Simulation summary

Within r2SCAN+DMFT at 600 K with a fixed double counting, paramagnetic, Ti4Mn4N [R-3m] (double counting: fixed, bands: r2scan, kelvin: 600) is found to have a paramagnetic DMFT band gap of 0.0 eV, a ratio of the DMFT effective mass to the band mass of 1.35, a Sommerfeld constant per formula unit calculated within DMFT of 28.3 mJ/(mol K²), a largest long-lived local moment along one axis in paramagnetic DMFT of 0.39 μB and a largest DMFT instantaneous on-site magnetic moment (z component) of 2.00 μB.